- Nb2Co8NiGa (P3m1): PBEsol+DMFT Sommerfeld parameter γ 73.42 mJ/(mol K²)
- WRu7 (P-6m2): r2SCAN meta-GGA vibrational contribution to the entropy at 50 K 10.4 J/(mol K), vibrational contribution to the entropy at 100 K 59.2 J/(mol K), vibrational contribution to the entropy at 200 K 159.2 J/(mol K), vibrational contribution to the entropy at 298 K 231.2 J/(mol K), vibrational contribution to the entropy at 600 K 364.8 J/(mol K), vibrational contribution to the entropy at 1000 K 465.6 J/(mol K)